At the HSE06 level, C36H34N2NiO6 [P-1] shows a calculated energy band gap of 2.66 eV. According to r2SCAN, PbTa3P6O24 [R3, #146] has an electron effective mass in the ab plane of 6.8 mₑ and an electron m* (∥ c) of 5.7 mₑ.